Computed values

[a learned potential, quasi-harmonic to first order, on a structure that the potential relaxed and DFT didn't] antiperovskite La3AlN (Pm-3m): direction-averaged linear CTE at 300 K (MLIP) = 6.4 ×10⁻⁶ K⁻¹, average linear CTE (300–1000 K, MLIP) = 6.9 ×10⁻⁶ K⁻¹, thermodynamic Grüneisen parameter at 300 K computed with a machine-learned interatomic potential = 0.97, αV KT (300 K, ML potential) = 1.44 MPa/K, linear thermal expansion coefficient along the a axis at 300 K from a machine-learning potential = 6.4 ×10⁻⁶ K⁻¹, linear thermal expansion coefficient along the b axis at 300 K from a machine-learned potential = 6.4 ×10⁻⁶ K⁻¹